| compound | symmetry | case | theory | remark | result |
|---|---|---|---|---|---|
| PbO2 | C2/m | - | r2SCAN meta-GGA | - | lowest zone-center optical phonon frequency (negative if imaginary) 75.79 cm^-1 |
| rutile GeO2 | - | strained +3% in shear between [001] and [110] | SevenNet-l3i5+D3(BJ) (machine-learned potential) | - | lowest zone-center optical phonon frequency (negative if imaginary) 146.3 cm^-1 |
| Ag2CuPbTe4 | I-42m | - | SevenNet-l3i5 (machine-learned potential) | - | lowest zone-center optical phonon frequency (negative if imaginary) 25.22 cm^-1 |
| TaCo3Si5 | I-4m2 | - | DFT (PBEsol) | - | lowest zone-center optical phonon frequency (negative if imaginary) 117.7 cm^-1 |
| MoGaO4 | Cmmm | - | PET-OMat-S (machine-learned potential) | doubtful: it relaxed to a cell whose proportions differ from the given one's by over 8% | lowest zone-center optical phonon frequency (negative if imaginary) 135.8 cm^-1 |
| CrNi5 | Cmmm | in the WNi5 lattice | r2SCAN meta-GGA | - | lowest zone-center optical phonon frequency (negative if imaginary) 181.7 cm^-1 |
| CaHfCu4Al2 | P-6m2 | - | DFT (PBEsol) | - | lowest zone-center optical phonon frequency (negative if imaginary) 99.48 cm^-1; basal-plane ρe-ph at 300 K 16.82 μΩ cm; c-axis ρe-ph at 300 K 63.55 μΩ cm; e-ph coupling constant 0.274; mean free path le of conduction electrons at 300 K 7.795 nm |
| Y2CBr2 | R-3m | - | rVV10 | - | lowest zone-center optical phonon frequency (negative if imaginary) 76.50 cm^-1 |
| Co4Ni3Ag | P-4m2 | - | EAM (force field) | - | lowest zone-center optical phonon frequency (negative if imaginary) 110.5 cm^-1 |
| YScSbAsO8 | I-4m2 | - | DFT (PBEsol) | - | lowest zone-center optical phonon frequency (negative if imaginary) 61.51 cm^-1; mean clamped-ion dielectric constant 4.147; isotropically averaged refractive index n(λ → ∞) 2.037; optical anisotropy Δn (ne − no) 0.148 |
| Pb2CdO2I2 | C2/m | - | rVV10 | - | lowest zone-center optical phonon frequency (negative if imaginary) 47.60 cm^-1 |
| Fr2BaSrF6 | Fm-3m | - | HISS | - | lowest zone-center optical phonon frequency (negative if imaginary) -69.04 cm^-1 |
| PtSnS2Se | C2/m | - | rVV10 | - | lowest zone-center optical phonon frequency (negative if imaginary) 26.02 cm^-1 |
| ZrTiW | Imma | - | DFT (PBEsol) | - | lowest zone-center optical phonon frequency (negative if imaginary) 104.0 cm^-1; e-ph coupling constant 0.637; mean free path le of conduction electrons at 300 K 2.057 nm |
| B2PAs | P-4m2 | - | r2SCAN meta-GGA | - | lowest zone-center optical phonon frequency (negative if imaginary) 261.2 cm^-1 |
| PdSb2 | Pnnm | - | HSE06 hybrid DFT | - | lowest zone-center optical phonon frequency (negative if imaginary) 71.28 cm^-1 |